Calculated properties

1. MoGaGe (Fdd2, No. 43): r2SCAN conventional cell volume 361.2 Å³, number of atoms in the cell 24, volume per atom 15.05 Å³
2. Sr2Mn3P3F (P4/nmm): r2SCAN+rVV10 conventional cell volume 338.2 Å³, number of formula units Z 2
3. Ga$_3$AlBP$_5$ (R3m, No. 160): GFN1-xTB (tight binding) conventional cell volume (hexagonal axes) 606.6 Å³, number of atoms in the cell 30
4. KLuZnSe3 (Cmcm): HSE06 conventional cell volume (Z = 4) 656.6 Å³
5. BaCo$_2$Bi$_2$O (P4/mmm, No. 123): MACE-MPA-0 (machine-learned potential) conventional cell volume (Z = 1) 148.3 Å³, volume per atom 24.72 Å³
6. Sr2SnTiO6 (P4/mmm): PBE conventional cell volume (Z = 1) 132.3 Å³
7. YCr$_2$SiP (I4mm, No. 107): PBEsol (remark: not the ground state) conventional cell volume 149.1 Å³, number of atoms in the cell 10
8. Zn$_3$CrTe$_4$ (I2$_1$3, No. 199): r2SCAN conventional cell volume (64 atoms) 1860 Å³
9. CsHSO4 (P21/c): r2SCAN conventional cell volume (28 atoms) 460.3 Å³, volume per atom 16.44 Å³
10. As$_5$P$_3$ (P3m1, No. 156): rVV10 conventional cell volume (8 atoms) 193.5 Å³
11. Cu$_2$CdZnO$_4$ (I$\bar{4}$2m, No. 121): PET-OMat-S (machine-learned potential) conventional cell volume 184.4 Å³, number of formula units Z 2
12. LiAu5Al (P4/mmm): r2SCAN+SOC conventional cell volume (Z = 1) 119.8 Å³
13. In$_2$BiF (P4/nmm, No. 129): PBE+D3(BJ) conventional cell volume 203.9 Å³, number of atoms in the cell 8
14. Zr$_2$Co$_2$Cu (Immm, No. 71): PBEsol conventional cell volume 149.0 Å³, number of atoms in the cell 10, volume per atom 14.90 Å³
15. PtHgF6 (R-3): HSE06 conventional cell volume (hexagonal axes) 361.3 Å³, number of formula units Z 3, volume per atom 15.05 Å³
16. PdSnS$_4$ (P2/m, No. 10): rVV10 (remark: doubtful: it relaxed to a cell whose proportions differ from the given one's by over 8%) conventional cell volume (Z = 1) 125.5 Å³